Compound & Symmetry & System & Method & Remark & Result \\
\hline
GaRu$_5$ & Cmmm, #65 & on the lattice of Fe5Ga & N12 & - & D(E) averaged from about 0.2 eV below to about 0.2 eV above E$_F$ 0.931 states/eV per atom \\
BaCdO2 & Pnma & - & r2SCAN shifted to the HSE06 gap & - & RI at 589 nm (along a) 2.19; b-axis refractive index at 589 nm 2.17; refractive index along the c axis at 589 nm 2.18 \\
monoclinic Cu2GeS3 & Cc & - & LDA & - & elastic stiffness constant C$_{33}$ 160 GPa; elastic stiffness constant C$_{44}$ 32.2 GPa; elastic stiffness constant C$_{66}$ 45.8 GPa \\
GaSnCsF$_6$ & P1, #1 & -1.2% uniaxial strain along [001] & PET-MAD-S 1.6+D3(BJ) (machine-learned potential) & doubtful: this method may have relaxed the cell to another structure than the given one & lowest q = 0 optical phonon frequency ν$_{opt}$ (minus sign if imaginary) 36.31 cm-1 \\
MoYC$_2$ & P6$_3$/mmc, #194 & - & HSE06 & - & D(E) averaged from about 0.2 eV below to about 0.2 eV above E$_F$ 0.346 states/eV per atom; Hill shear modulus 130.1 GPa; Young's modulus E in the Hill approximation 330.1 GPa; elastic stiffness constant C$_{11}$ 420.5 GPa; elastic stiffness constant C$_{12}$ 143.6 GPa; elastic stiffness constant C$_{13}$ 144.7 GPa \\
Sn$_2$CaS$_5$ & Pmmn, #59 & atomically thin sheet, 1 layer & rVV10 & - & m$_e$* 0.31 m₀ \\
1L-TiNBr/1L-SnS & - & - & r2SCAN+rVV10 & unreliable, as it has next to no gap & adhesion energy 14.54 meV/Å^2; d$_{int}$ 3.395 Å; potential step due to the interface dipole 0.722 eV \\
In$_3$NiY$_2$ & Pmm2, #25 & - & r²SCAN & - & In 5p electron count per atom (filled states) 2.3; centre of gravity of the occupied In 5p states with respect to the Fermi energy -2.65 eV \\